Computed values

Crystal, Symmetry, System, Method, Work function Φ [eV]
Hf2Zr2CuHg, P4/mmm, (103) surface, DFT-r2SCAN, 4.18
YCoSn, No. 62, "(100) slab, outermost layer Y, subsurface Co", DFT-r2SCAN, 2.51